Calculations on RuCuAl3 in I4mm with DFT (r2SCAN) yield a volume of the unit cell (Z = 2) of 135.2 Å³.
With DFT-PBE, we obtain for Li2Co3TaO8 (lithium cobalt tantalum oxide) in R-3m a unit cell volume (hexagonal axes) of 415.8 Å³ and a number of formula units Z of 3.
Calculations on ZnMnO3 in R3c with DFT-PBE yield a unit cell volume (hexagonal axes) of 291.0 Å³ and a number of formula units Z of 6.
With DFT-PBEsol, we obtain for the Mn-Tl-Al compound Mn4TlAl in Cmmm a unit-cell volume of 153.4 Å³ and a number of atoms in the cell of 12.
Calculations on NaMn2AsS in I41md with DFT (r2SCAN) yield a unit cell volume of 426.4 Å³ and a number of atoms in the cell of 20.
With RPBE, we obtain for marcasite-type RuAs2 in Pnnm a cell volume of 104.7 Å³ and a number of formula units Z of 2.
With HSEsol, we obtain for Cu2MgSiTe4 in P-42m a unit cell volume (8 atoms) of 217.6 Å³.
With DFT (LDA), we obtain for β-Si3N4 a volume of the unit cell of 143.3 Å³ and a number of formula units Z of 2.